Simulation summary

## LiTaOF₄ (P4/n)
r2SCANh results
static permittivity: 8.5

## Nb₄N₂SnS (P-6m2)
LDA results
density of states within about 0.2 eV of the Fermi level: 0.732 states/eV per atom